{"formula": "TiNF", "sg": "Pmmn, #59", "xc": "optB86b-vdW", "total magnetization per formula unit [μ_B]": 0.00}